r²SCAN run on Sr2Mg2In3 in Cmcm finished: energy above hull = 29 meV/atom, cohesive energy = 2.45 eV/atom, states at Fermi level = 0.56 per eV per atom, unenhanced Sommerfeld coefficient = 9.17 mJ/(mol K²), density = 4.49 g/cm³
r²SCAN run on Y2PdAl in Fm-3m finished: energy above hull = 98 meV/atom, cohesive energy = 4.59 eV/atom, states at Fermi level = 0.72 per eV per atom, unenhanced Sommerfeld coefficient = 6.80 mJ/(mol K²), density = 5.65 g/cm³
r²SCAN run on Ho2Co3Ge5 in C2/c finished: energy above hull = 0.0 meV/atom, states at Fermi level = 0.41 per eV per atom, unenhanced Sommerfeld coefficient = 9.8 mJ/(mol K²), density = 9.10 g/cm³, net moment without 4f moments = 1.28 μB per formula unit
r²SCAN run on CmB4O8 in C2/c finished: energy above hull = 81 meV/atom, cohesive energy = 6.60 eV/atom, states at Fermi level = 0.25 per eV per atom, unenhanced Sommerfeld coefficient = 0.70 ×10⁻⁴ k_B/K per atom, density = 6.20 g/cm³, net moment = 6 μB per formula unit
r²SCAN run on Y4PtInGe4 in C2/m finished: energy above hull = 0.0 meV/atom, cohesive energy = 4.98 eV/atom, states at Fermi level = 0.39 per eV per atom, unenhanced Sommerfeld coefficient = 9.3 mJ/(mol K²), density = 7.29 g/cm³, formation energy with spin-orbit coupling = -0.968 eV/atom
r²SCAN run on Y2Fe3Al9 in C2/c finished: energy above hull = 62 meV/atom, cohesive energy = 4.26 eV/atom, states at Fermi level = 0.43 per eV per atom, unenhanced Sommerfeld coefficient = 14.1 mJ/(mol K²), density = 4.30 g/cm³
r²SCAN run on Pd6Au2Sn in P42/mnm finished: energy above hull = 45 meV/atom, cohesive energy = 4.10 eV/atom, states at Fermi level = 0.40 per eV per atom, unenhanced Sommerfeld coefficient = 8.46 mJ/(mol K²), density = 13.26 g/cm³, formation energy with spin-orbit coupling = -0.249 eV/atom
r²SCAN run on TiNi14Sb in P4/mmm finished: energy above hull = 57 meV/atom, cohesive energy = 4.61 eV/atom, states at Fermi level = 1.12 per eV per atom, unenhanced Sommerfeld coefficient = 42.2 mJ/(mol K²), density = 9.13 g/cm³, formation energy with spin-orbit coupling = -0.090 eV/atom
r²SCAN run on NbRu6In5 in Cmmm finished: energy above hull = 105 meV/atom, cohesive energy = 4.81 eV/atom, states at Fermi level = 0.62 per eV per atom, unenhanced Sommerfeld coefficient = 17.5 mJ/(mol K²), density = 10.85 g/cm³
r²SCAN run on Ba2AgZn2 in Amm2 finished: energy above hull = 66 meV/atom, cohesive energy = 2.15 eV/atom, states at Fermi level = 0.61 per eV per atom, unenhanced Sommerfeld coefficient = 7.25 mJ/(mol K²), density = 5.49 g/cm³
r²SCAN run on YP2 in P21/c finished: energy above hull = 55 meV/atom, cohesive energy = 4.84 eV/atom, states at Fermi level = 0.03 per eV per atom, unenhanced Sommerfeld coefficient = 0.18 mJ/(mol K²), density = 4.21 g/cm³
r²SCAN run on Ni5RhGa2 in Pbam finished: energy above hull = 47 meV/atom, cohesive energy = 4.57 eV/atom, states at Fermi level = 0.59 per eV per atom, unenhanced Sommerfeld coefficient = 11.04 mJ/(mol K²), density = 9.56 g/cm³
r²SCAN run on ZrCo6Ga6 in Immm finished: energy above hull = 0.0 meV/atom, cohesive energy = 4.22 eV/atom, states at Fermi level = 0.25 per eV per atom, unenhanced Sommerfeld coefficient = 7.7 mJ/(mol K²), density = 8.26 g/cm³
r²SCAN run on Zr3Sn in Pmmn finished: energy above hull = 46 meV/atom, cohesive energy = 5.46 eV/atom, states at Fermi level = 0.76 per eV per atom, unenhanced Sommerfeld coefficient = 7.12 mJ/(mol K²), density = 7.26 g/cm³, formation energy with spin-orbit coupling = -0.377 eV/atom
r²SCAN run on V11Co in Immm finished: energy above hull = 7 meV/atom, cohesive energy = 4.72 eV/atom, states at Fermi level = 1.11 per eV per atom, unenhanced Sommerfeld coefficient = 31.3 mJ/(mol K²), density = 6.64 g/cm³
r²SCAN run on antiperovskite Fe3RhN finished: energy above hull = 42 meV/atom, cohesive energy = 4.98 eV/atom, states at Fermi level = 0.61 per eV per atom, unenhanced Sommerfeld coefficient = 7.25 mJ/(mol K²), density = 8.36 g/cm³